1. Rh5Fe4Cr in #123: DFT (r2SCAN) cell volume (Z = 1) 135.1 Å³
2. ZnMn2CdS4 in #6: DFT-PBE (remark: not the ground state) cell volume V 180.6 Å³, number of formula units Z 1
3. AgBaGe3 in #42: PET-OMAD-S (machine-learned potential) conventional cell volume (20 atoms) 447.4 Å³, volume per atom 22.37 Å³
4. Sn4O(PO4)2 in P21: r²SCAN+rVV10 unit cell volume 462.9 Å³, number of formula units Z 2, volume per atom 15.43 Å³
5. Ga2ZnIr in #63: DFT (r2SCAN) cell volume V (Z = 4) 241.8 Å³, volume per atom 15.11 Å³
6. Pt7HgBa16O24 in #65: hybrid DFT (HSE06) conventional cell volume (Z = 2) 1701 Å³
7. Ge3SiO8 in #12: PBEsol+D3 unit cell volume (24 atoms) 218.7 Å³
8. Pt3PdGe4 in #6: PET-OMat-S (machine-learned potential) unit cell volume 134.4 Å³, number of atoms in the cell 8
9. IrPtRu3Si5 in #99: MACE-MPA-0 (machine-learned potential) volume of the conventional unit cell (Z = 1) 131.2 Å³
10. Mg3NCl3 in #221: DFT-PBEsol volume of the unit cell 115.6 Å³, number of atoms in the cell 7
11. RbAu2SbP2 in C2/c: r²SCAN+rVV10 unit cell volume (Z = 4) 592.6 Å³, volume per atom 24.69 Å³
12. delta-Ni2Al3 in #164: DFT (r2SCAN) volume of the unit cell (Z = 1) 67.58 Å³, volume per atom 13.52 Å³
13. GeC (germanium carbide) in #187: PET-OMat-S (machine-learned potential) unit-cell volume (Z = 1) 22.89 Å³, volume per atom 11.44 Å³
14. Ti in Im-3m: DFT-PBEsol unit cell volume (2 atoms) 33.02 Å³, volume per atom 16.51 Å³
15. AlTiSr2O6 in #225: MACE-MPA-0 (machine-learned potential) volume of the unit cell 472.4 Å³, number of formula units Z 4
16. AlSn4C2Se in #187: PET-MAD-S 1.6 (machine-learned potential) cell volume (Z = 1) 150.3 Å³